Computed values

CoNi4 (R-3m) (-1.2% uniaxial strain along [0001]) was studied in DFT (PBEsol), where its magnetic moment equals 0.83 Bohr magnetons per atom.
Within r2SCAN meta-GGA, Ni$_{2}$YSi$_{2}$ (I4/mmm, no. 139) is found to have a magnetic moment of 0.00 Bohr magnetons per atom.
Within DFT (PBEsol), Au$_{3}$RuCa$_{2}$O$_{6}$ (C2/m, no. 12) is found to have a magnetic moment of 0.18 Bohr magnetons per atom.
Cd$_{2}$CuF$_{6}$ (P4$_{2}$/mnm, no. 136) was studied in r²SCAN+U, where its magnetic moment equals 0.00 Bohr magnetons per atom.
Within r2SCAN meta-GGA, Cr$_{2}$Ti$_{4}$Ge$_{5}$ (Ibam, no. 72) is found to have a magnetic moment of 0.00 Bohr magnetons per atom.
AuV (P4/nmm, no. 129) was studied in r²SCAN+rVV10, where its magnetic moment equals 0.45 Bohr magnetons per atom.
Within PBEsol+SOC, MnSi$_{4}$ (Im-3m, no. 229) (lattice fixed to that of MnGe$_{4}$) is found to have a magnetic moment of 0.45 Bohr magnetons per atom.
Li$_{2}$B$_{2}$Se$_{5}$ (Cmcm, no. 63) was studied in r²SCAN+rVV10, where its magnetic moment equals 0.00 Bohr magnetons per atom.
Ru$_{3}$FeSi$_{2}$ (P4/mmm, no. 123) was studied in r2SCAN meta-GGA, where its magnetic moment equals 0.00 Bohr magnetons per atom.
Within TPSS, cubic perovskite NiKF$_{3}$ ((001) biaxial strain, ε = -0.75%) is found to have a magnetic moment of 0.00 Bohr magnetons per atom.
In experiments on GdFeO3 (Pnma), the saturation moment per atom is 0.0098 μB (orthoferrite, in a saturating field, weak ferromagnetic moment of canted antiferromagnet). gadolinium ferrite perovskite was studied in r2SCAN meta-GGA (remark: in its own antiferromagnetic order), where its magnetic moment equals 0.00 Bohr magnetons per atom.
Cs3CuCd2Br9 (P-3m1) was studied in r²SCAN+rVV10, where its magnetic moment equals 0.00 Bohr magnetons per atom.